According to r²SCAN, TiO(SO4) (Pnma) has a depth of the self-trapped electron's level of 0.87 eV, an electron self-trapping energy of 0.41 eV and a depth of the level of an electron self-trapped on Ti of 0.87 eV.